According to r2SCAN+rVV10, K3CrS3 (C2/m) has a b-axis hole effective mass of 15 mₑ and a hole effective mass along the a axis of 22 mₑ.
At the r2SCAN+rVV10 level, rhombohedral KSmS2(0001) grown on trigonal La2O3(0001) shows a work of separation W_sep of 0.304 J m⁻², a shortest nearest-neighbor distance across the interface of 2.90 angstrom and an interfacial dipole shift of -1.08 eV.
According to the Bethe-Salpeter equation (on r2SCAN's bands, from G0W0's gap), CaC2-type BaO2 has a calculated E_opt (lowest bright exciton, QP gap from G0W0) of 4.13 eV.
At the r2SCAN level, Ba5V2O4S8 (Cmce, orthorhombic) shows a hole effective mass along the a axis of 1.7 mₑ and a m*_h,∥c of 1.9 mₑ.
According to r2SCAN+rVV10, Ba2GaGeAs (P21/m, monoclinic) has a reflectance at 450 nm of 37 %, a reflectance at 550 nm of 38 %, a reflectance at 633 nm of 38 % and a reflectance at 650 nm of 37 %.
According to PBEsol, TiNbSn2As2 (P4mm, tetragonal) has an elastic stiffness c33 of 239.7 GPa, an elastic stiffness c44 of 42.94 GPa, a Poisson's ratio (Voigt–Reuss–Hill average) of 0.277, a speed of sound (longitudinal, polycrystalline) of 5.100 km/s, a transverse elastic wave velocity in the polycrystal of 2.832 km/s and a θ_D^el of 349.5 K.
At the r2SCAN level, Au7P10I (P-31m, trigonal) shows an energy separation ΔE to the next valence band of 0.00 eV.
According to r2SCAN+rVV10 with HSE06 band edges, a Te-site vacancy in Mg3TeSe2 (Cc, monoclinic) (remark: further charges may be stable) has a (2+/0) thermodynamic transition level above the valence band edge of 1.73 eV, a (2+/0) thermodynamic transition level below the conduction band edge of 1.52 eV, a (0/-) thermodynamic transition level above the valence band edge of 3.10 eV and a (0/-) thermodynamic transition level below the conduction band edge of 0.14 eV.
At the HSEsol level, KV2O4(IO3)3 (Ima2, orthorhombic) shows a calculated band gap of 2.74 eV.
At the r2SCAN level, PbTa4O11 (R32, rhombohedral) shows an O 2p orbital occupancy per atom of 4.9 and a mean energy of the filled oxygen 2p states measured from the valence band edge of -2.49 eV.
At the r2SCAN+rVV10 level, ordered CaTlSBr0.25Cl0.75 (R3m, rhombohedral) shows a volumetric mass density of 4.797 g/cm3, a nearest-neighbor distance averaged over all atoms of 2.849 angstrom, a lattice constant a of 8.124 angstrom, a unit cell dimension c of 23.48 angstrom, a mean interatomic distance between chlorine and its 3 nearest neighbouring atoms of 2.801 angstrom and a mean interatomic distance between bromine and its 3 nearest neighbouring atoms of 2.951 angstrom.
According to r2SCAN, B2 MnNi (Pm-3m) has a volumetric mass density of 7.58 g/cm3, a decomposition energy (negative if stable) of -66 meV per atom, a cohesive energy (E_coh) of 4.22 eV/atom and a density of states at the Fermi level of 0.50 per eV per atom.
At the r2SCAN level, Co5Ni2Ge4 (P3m1, trigonal) shows an average volume per atom of 12.2 Å^3/atom.
According to r2SCAN, CuMgP4O12 (C2/c, monoclinic) has a root-mean-square displacement of Cu along one axis at 0 K of 0.041 angstrom, a root-mean-square displacement of Mg along one axis at 0 K of 0.051 angstrom, a root-mean-square displacement of P along one axis at 0 K of 0.041 angstrom and a root-mean-square displacement of O along one axis at 0 K of 0.060 angstrom.
According to r2SCAN, Ba2MgPt4In3 (P-4m2) has a volumetric mass density of 9.74 g/cm3.
At the r2SCAN level, TlBS3 (P21/c, monoclinic) shows a u_rms(Tl) along a at 298 K of 0.214 angstrom, a r.m.s. amplitude of vibration of thallium parallel to the b axis at 298 K of 0.224 angstrom, a √⟨u_c²⟩ of Tl at 298 K of 0.203 angstrom, a u_rms(B) along a at 298 K of 0.129 angstrom, a r.m.s. amplitude of vibration of boron parallel to the b axis at 298 K of 0.132 angstrom and a √⟨u_c²⟩ of B at 298 K of 0.103 angstrom.